DFT results

r2SCAN+U gives SrTi4O8 (space group P-1) a K/G of 1.80, a longitudinal sound velocity of 6.36 km/s, a vt of 3.59 km/s, a vm of 4.00 km/s, a θD of 490 K and a minimum phonon thermal conductivity of 1.3 W/(m·K). r2SCAN+U gives MnAs2O7 (space group P21) a K/G of 1.92, a longitudinal sound velocity of 5.27 km/s, a vt of 2.92 km/s, a vm of 3.25 km/s, a θD of 410 K and a minimum phonon thermal conductivity of 1.1 W/(m·K).